r2SCAN run on Au3La2Y2 [#199] finished: ωp = 1.48 eV, root mean square (RMS) electron velocity on the Fermi surface = 1.55 ×10⁵ m/s, resistivity–mean free path product (ρλ) = 37.6 ×10⁻¹⁶ Ω m²
r²SCAN+rVV10 run on AsCuS2 [#62], temperature: 300 K finished: lattice thermal conductivity = 2.9 W m⁻¹ K⁻¹, isotopically pure lattice thermal conductivity = 2.9 W m⁻¹ K⁻¹, lattice thermal conductivity of a polycrystal with 100 nm grains = 2.0 W m⁻¹ K⁻¹, lattice thermal diffusivity = 1.5 mm²/s, CV = 2.01 MJ/(m³ K), heat-capacity-weighted phonon–phonon linewidth in per cent of frequency = 4.2
r²SCAN+rVV10 run on BaTe4Y2 [#63] finished: square root of the a-axis mean-square displacement of Ba at 298 K = 0.098 Å, rms vibrational amplitude of Ba in the b direction at 298 K = 0.134 Å, 298 K rms displacement ⟨u_c²⟩^(1/2) of barium atoms = 0.147 Å, square root of the a-axis mean-square displacement of Y at 298 K = 0.100 Å, rms vibrational amplitude of Y in the b direction at 298 K = 0.108 Å, 298 K rms displacement ⟨u_c²⟩^(1/2) of yttrium atoms = 0.109 Å
r2SCAN run on AlLa2Si2 [#55] finished: main component Vzz of the EFG tensor at Al = -1.65 ×10²¹ V/m², Al quadrupolar asymmetry parameter ηQ = 0.69, magnitude of CQ(Al) = 5.84 MHz, maximum aluminum nuclear quadrupole resonance (NQR) frequency = 1.63 MHz
r2SCAN run on CsSO3F [P21/c] finished: shear modulus G = 8.2 GPa, Young's modulus (Y) = 21.4 GPa, Poisson's ratio ν = 0.30, theoretical density = 3.43 g/cc, K = 17.0 GPa, universal anisotropic index = 0.38
r2SCAN run on Ge3Ir4La2Ta [#115] finished: bulk modulus = 165 GPa
r²SCAN+rVV10 run on Cl4HfI2In2 [#12] finished: calculated smallest direct band-gap energy Eg,dir = 2.78 eV, calculated E_gap with SO coupling = 2.21 eV
r²SCAN+D3(BJ) run on C3H3IN2O3 [P21/m], at 1.5 GPa (remark: without LO-TO splitting) finished: maximum zone-center phonon frequency (no LO-TO splitting) = 3214 cm^-1
HSE06+D3 run on Br2Cr [#36] (remark: not the ground state) finished: isotropic shear modulus μ (Hill approximation) = 7.88 GPa, VRH Young's modulus = 19.97 GPa, highest spin magnetic moment among all atomic sites = 3.756 μB, VRH Poisson's ratio = 0.267
r²SCAN+rVV10 run on AlGa4Sb5 [#160], neutral V_Ga center, 3a site (0, 0, 0.6), Ga-rich conditions finished: E_form = 2.23 eV
r²SCAN with HSE06 band edges run on largely disordered Sc3Tl on amorphous HfO2 (remark: a learned potential made the glass; doubtful) finished: p-type Schottky barrier height = 4.537 eV
r²SCAN+rVV10 run on amorphous Si76N24 at 2.488 g/cm³ (remark: a learned potential made the glass) finished: Young's modulus (Y) = 140.767 GPa, average coordination number Z = 3.750, mean bond length = 2.136 Å, E_form = -0.217 eV atom⁻¹, hydrostatic pressure = -1.493 GPa
r²SCAN+rVV10 run on Ag6Sb5Sr3 [#59] finished: Fermi-level density of states g(EF) in the presence of SOC = 0.29 per eV per atom
r2SCAN run on LaMg5Sn2 [#71], 119Sn Mössbauer spectrum finished: Sn isomer shift relative to CaSnO3 or SnO2 = 1.93 mm/s, QS(Sn) = -0.55 mm/s, main component Vzz of the EFG tensor at Sn = 6.38 ×10²¹ V/m², Sn quadrupolar asymmetry parameter ηQ = 0.46
r2SCAN run on EuNb4O12Sr [#38] finished: magnetization M = 0.38 μ_B/atom
r²SCAN+rVV10 run on CuKS2TeZr [#63] finished: per-atom electron population of the occupied K(3p) states = 6.0, occupied K 3p band center relative to the Fermi level = -15.03 eV, per-atom electron population of the occupied Cu(3d) states = 9.7, occupied Cu 3d band center relative to the Fermi level = -3.35 eV, per-atom electron population of the occupied Zr(4d) states = 2.7, per-atom electron population of the occupied Te(5s) states = 1.8
r2SCAN run on Mg2O3Sr [#12] finished: formation energy per atom = -2.68 eV atom⁻¹
r2SCAN run on Ge2IrRhY2 [#26] finished: interband part of Im ε(ω) at a photon energy of 3 eV = 14, interband part of Im ε(ω) at a photon energy of 5 eV = 8.4
r2SCAN run on NbRuSi [#62] finished: magnitude of CQ(Ru) = 16.5 MHz, maximum ruthenium nuclear quadrupole resonance (NQR) frequency = 4.96 MHz, main component Vzz of the EFG tensor at Si = 1.14 ×10²¹ V/m², Si quadrupolar asymmetry parameter ηQ = 0.02
r2SCAN run on Mg2ZnBN3 [P63/mmc], at 600 K finished: median phonon group velocity (heat-carrying modes, κ_max direction) = 2.8 km s⁻¹, median lifetime of heat-carrying phonons along the direction of highest thermal conductivity = 4.7 ps
WC run on KNaPdSe2(1 1 0) [#36], thickness t = 10.7 Å (remark: doubtful: the gap is so narrow that the bands may be crossed or inverted) finished: calculated E_gap = 0.07 eV
r²SCAN+rVV10 run on non-crystalline Si22.5Li11.6Y6O59.8 (remark: a learned potential made the glass) finished: electronic dielectric constant = 2.60, εs = 7.63
phonons at Γ and the response to a field (r²SCAN+U) run on Au4O5W [#82], temperature: 600, bands: hse06, carriers: holes, doping: 19 finished: static relative permittivity supplied to AMSET = 5.9, effective polar phonon frequency in energy units = 59 meV
r2SCAN run on Be2N3P [#36] finished: magnetization M = 0.00 μ_B/atom